orthorhombic Ga1 K2 Na1 P2 in Ibam, #72 | r²SCAN+rVV10 | vibrational entropy (50 K) 20.4 J/(mol K) | vibrational entropy (100 K) 68.4 J/(mol K) | vibrational entropy (200 K) 147.6 J/(mol K) | vibrational entropy (298 K) 201.6 J/(mol K) | vibrational entropy (600 K) 303.0 J/(mol K) | vibrational entropy (1000 K) 378.6 J/(mol K)
orthorhombic Ca1 Ga1 La3 Si3 in Pmm2, #25 | r²SCAN | energy above hull 32 meV/atom | cohesive energy 4.59 eV/atom | states at Fermi level 0.47 per eV per atom | unenhanced Sommerfeld coefficient 8.88 mJ/(mol K²) | density 4.88 g/cm³
cubic Al3 Ga1 Mn4 Nb4 Ru4 in P-43m, #215 | PBEsol+DMFT | electronic heat capacity coefficient γ 95.82 mJ/(mol K²)
monoclinic Br2 Cl1 Si1 in C2/m, #12 | r²SCAN+rVV10, harmonic, at constant volume (remark: relaxed again to a volume 9% smaller than its try's) | harmonic heat capacity at 298 K by r2SCAN 88.8 J/(mol K)
Cu9Al4 with Co on 7 of 36 Cu sites | r²SCAN (remark: it fails the test of stability) | volume change on forming from the elements -4.18 % | heat of formation -0.217 eV/atom | energy above competing phases 0.068 eV/atom
tetragonal Mg1 Ni2 Ta1 in P4/mmm, #123 | PBEsol+DMFT | electronic heat capacity coefficient γ 5.200 mJ/(mol K²)
cubic Dy4 Ga12 Pd1 in Im-3m, #229 | r²SCAN | energy above hull 0.0 meV/atom | states at Fermi level 0.18 per eV per atom | unenhanced Sommerfeld coefficient 7.5 mJ/(mol K²) | density 8.46 g/cm³
rhombohedral Ag3 Au1 O2 in R-3m, #166 | r²SCAN | vibrational entropy (50 K) 66.0 J/(mol K) | vibrational entropy (100 K) 122.4 J/(mol K) | vibrational entropy (200 K) 193.2 J/(mol K) | vibrational entropy (298 K) 241.8 J/(mol K) | vibrational entropy (600 K) 338.4 J/(mol K) | vibrational entropy (1000 K) 412.8 J/(mol K)
monoclinic Ge3 La2 V2 in Pm, #6 | PET-OMat, harmonic, at constant volume, on a structure that the potential relaxed and DFT didn't | harmonic heat capacity at 298 K by a learned potential 166.6 J/(mol K)
hexagonal Mg7 Y1 in P-6m2, #187 | r²SCAN | energy above hull 53 meV/atom | cohesive energy 2.01 eV/atom | states at Fermi level 0.56 per eV per atom | unenhanced Sommerfeld coefficient 10.64 mJ/(mol K²) | density 2.21 g/cm³
Ag2Ga5 in C2/m | r²SCAN | energy above hull 114 meV/atom | cohesive energy 2.74 eV/atom | states at Fermi level 0.33 per eV per atom | unenhanced Sommerfeld coefficient 5.46 mJ/(mol K²) | density 7.56 g/cm³
orthorhombic Co5 Ir1 W2 in Amm2, #38 | r²SCAN | energy above hull 85 meV/atom | cohesive energy 5.83 eV/atom | states at Fermi level 0.55 per eV per atom | unenhanced Sommerfeld coefficient 10.32 mJ/(mol K²) | density 14.65 g/cm³ | formation energy with spin-orbit coupling 0.013 eV/atom
monoclinic Ca3 Ir3 La2 O14 in C2/m, #12 | r²SCAN | energy above hull 0.0 meV/atom | cohesive energy 5.64 eV/atom | states at Fermi level 0.07 per eV per atom | unenhanced Sommerfeld coefficient 4.0 mJ/(mol K²) | density 6.85 g/cm³ | formation energy with spin-orbit coupling -2.234 eV/atom
La2GdO3 in P-3m1 | r²SCAN | energy above hull 41 meV/atom | cohesive energy 6.44 eV/atom | states at Fermi level 0.48 per eV per atom | unenhanced Sommerfeld coefficient 6.78 mJ/(mol K²) | density 8.25 g/cm³
cubic Ca1 F8 Hg3 in Pm-3m, #221 | PBEsol | mean electronic relative permittivity 3.361 | mean linear thermal expansion coefficient at 300 K 21.81 10⁻⁶/K | heat capacity at constant pressure at 300 K 287.2 J/(mol K) | entropy at 298.15 K 376.4 J/(mol K) | long-wavelength refractive index (mean over directions) 1.833 | birefringence (extraordinary less ordinary index) 0.000
swedenborgite NaBe4SbO7 | r²SCAN | isochoric heat capacity (50 K) 17 J/(mol K) | isochoric heat capacity (100 K) 57 J/(mol K) | isochoric heat capacity (200 K) 135 J/(mol K) | isochoric heat capacity (298 K) 196 J/(mol K) | isochoric heat capacity (600 K) 280 J/(mol K) | isochoric heat capacity (1000 K) 307 J/(mol K)